{"compound": "Sc5Bi4Se", "space_group": "R-3m", "method": "r2SCAN+rVV10", "shear modulus [GPa]": 40, "Young's modulus [GPa]": 101}
{"compound": "Fe5GaAl4", "space_group": "P4/mmm", "method": "r2SCAN", "shear modulus [GPa]": 81.4, "Young's modulus [GPa]": 205, "Poisson ratio": 0.26, "density [g/cm³]": 5.93, "hydrostatic bulk modulus [GPa]": 141, "universal anisotropy index": 1.9}
{"compound": "A15 W3Si", "space_group": "Pm-3n", "method": "r2SCAN", "shear modulus [GPa]": 153, "Young's modulus [GPa]": 392, "Poisson ratio": 0.28, "density [g/cm³]": 16.2, "hydrostatic bulk modulus [GPa]": 298, "universal anisotropy index": 0.28, "measured": "density 16.2 g/cm³ (X-ray)"}
{"compound": "NdOs4B4", "space_group": "P42/n", "method": "r2SCAN", "shear modulus [GPa]": 114, "Young's modulus [GPa]": 300, "Poisson ratio": 0.32, "density [g/cm³]": 13.7, "hydrostatic bulk modulus [GPa]": 271, "universal anisotropy index": 0.40}
{"compound": "Ir3Cu", "space_group": "R-3m", "method": "r2SCAN", "shear modulus [GPa]": 167, "Young's modulus [GPa]": 425, "Poisson ratio": 0.27, "density [g/cm³]": 19.4, "hydrostatic bulk modulus [GPa]": 311, "universal anisotropy index": 0.53}
{"compound": "Er3Cu4Ge4", "space_group": "Immm", "method": "r2SCAN", "shear modulus [GPa]": 76.8, "Young's modulus [GPa]": 187, "Poisson ratio": 0.22, "density [g/cm³]": 9.28, "hydrostatic bulk modulus [GPa]": 111, "universal anisotropy index": 0.09}
{"compound": "BiSb3Se6", "space_group": "P21/m", "method": "r2SCAN+rVV10", "shear modulus [GPa]": 10, "Young's modulus [GPa]": 26}
{"compound": "CaPd2SiAs", "space_group": "I4mm", "method": "r2SCAN", "shear modulus [GPa]": 36.5, "Young's modulus [GPa]": 98.5, "Poisson ratio": 0.35, "density [g/cm³]": 6.58, "hydrostatic bulk modulus [GPa]": 107, "universal anisotropy index": 0.82}
{"compound": "MnIr2Al4", "space_group": "R-3m", "method": "r2SCAN", "shear modulus [GPa]": 86.0, "Young's modulus [GPa]": 220, "Poisson ratio": 0.28, "density [g/cm³]": 8.71, "hydrostatic bulk modulus [GPa]": 168, "universal anisotropy index": 0.29}
{"compound": "KCuCrF6", "space_group": "P21/c", "method": "r2SCAN+U", "shear modulus [GPa]": 23.7, "Young's modulus [GPa]": 61.1, "Poisson ratio": 0.29, "density [g/cm³]": 3.68, "hydrostatic bulk modulus [GPa]": 46.6, "universal anisotropy index": 1.1}
{"compound": "Li2SrS2", "space_group": "Pnma", "method": "r2SCAN", "shear modulus [GPa]": 29, "Young's modulus [GPa]": 72}
{"compound": "Mg8TiHg7", "space_group": "P4mm", "method": "r2SCAN", "shear modulus [GPa]": 18, "Young's modulus [GPa]": 50}
{"compound": "SrCa6Sn3N2", "space_group": "Cmmm", "method": "r2SCAN", "shear modulus [GPa]": 39.8, "Young's modulus [GPa]": 94.3, "Poisson ratio": 0.18, "density [g/cm³]": 3.98, "hydrostatic bulk modulus [GPa]": 49.6, "universal anisotropy index": 0.08}
{"compound": "CaY2Ag6", "space_group": "P6/mmm", "method": "r2SCAN", "shear modulus [GPa]": 18.1, "Young's modulus [GPa]": 49.6, "Poisson ratio": 0.37, "density [g/cm³]": 7.13, "hydrostatic bulk modulus [GPa]": 59.9, "universal anisotropy index": 0.83}
{"compound": "La10Si17", "space_group": "Imm2", "method": "r2SCAN", "shear modulus [GPa]": 52.4, "Young's modulus [GPa]": 128, "Poisson ratio": 0.22, "density [g/cm³]": 4.92, "hydrostatic bulk modulus [GPa]": 77.1, "universal anisotropy index": 0.26}
{"compound": "CsC6HO4Cl2·2H2O", "space_group": "P21/c", "method": "r2SCAN+rVV10", "shear modulus [GPa]": 8.8, "Young's modulus [GPa]": 23.0, "Poisson ratio": 0.31, "density [g/cm³]": 2.55, "hydrostatic bulk modulus [GPa]": 17.0, "universal anisotropy index": 3.6}
{"compound": "Hf2VAl", "space_group": "P4/mmm", "method": "r2SCAN", "shear modulus [GPa]": 60.7, "Young's modulus [GPa]": 156, "Poisson ratio": 0.29, "density [g/cm³]": 9.72, "hydrostatic bulk modulus [GPa]": 122, "universal anisotropy index": 1.2}
{"compound": "SrMg2Au", "space_group": "Cmcm", "method": "r2SCAN", "shear modulus [GPa]": 20.7, "Young's modulus [GPa]": 52.6, "Poisson ratio": 0.27, "density [g/cm³]": 5.29, "hydrostatic bulk modulus [GPa]": 37.6, "universal anisotropy index": 0.67}
{"compound": "chromium(II,III) fluoride (Cr2F5)", "space_group": "C2/c", "method": "r2SCAN+U", "shear modulus [GPa]": 33.3, "Young's modulus [GPa]": 81.1, "Poisson ratio": 0.22, "density [g/cm³]": 3.70, "hydrostatic bulk modulus [GPa]": 43.9, "universal anisotropy index": 3.7}
{"compound": "LaC8", "space_group": "P6/mmm", "method": "r2SCAN", "shear modulus [GPa]": 106, "Young's modulus [GPa]": 266, "Poisson ratio": 0.26, "density [g/cm³]": 3.84, "hydrostatic bulk modulus [GPa]": 148, "universal anisotropy index": 15}
{"compound": "Ni9ZnSb2", "space_group": "P4/mmm", "method": "r2SCAN", "shear modulus [GPa]": 85.0, "Young's modulus [GPa]": 222, "Poisson ratio": 0.30, "density [g/cm³]": 9.62, "hydrostatic bulk modulus [GPa]": 188, "universal anisotropy index": 0.33}
{"compound": "ruthenium (Ru)", "space_group": "P63/mmc", "method": "r2SCAN", "shear modulus [GPa]": 201, "Young's modulus [GPa]": 502, "Poisson ratio": 0.25, "density [g/cm³]": 12.4, "hydrostatic bulk modulus [GPa]": 336, "universal anisotropy index": 0.06, "measured": "Ru (hcp, P63/mmc): shear modulus 173 GPa (298 K, annealed), Young's modulus 414 GPa (293 K, static), Poisson's ratio 0.25, density 12.3 g/cm³ (293 K), bulk modulus 320.8 GPa"}
{"compound": "Na3Li3In2F12", "space_group": "Ia-3d", "method": "r2SCAN", "shear modulus [GPa]": 20.8, "Young's modulus [GPa]": 53.8, "Poisson ratio": 0.30, "density [g/cm³]": 3.64, "hydrostatic bulk modulus [GPa]": 43.9, "universal anisotropy index": 0.07}
{"compound": "Y2MnSi4", "space_group": "Amm2", "method": "r2SCAN", "shear modulus [GPa]": 58, "Young's modulus [GPa]": 141}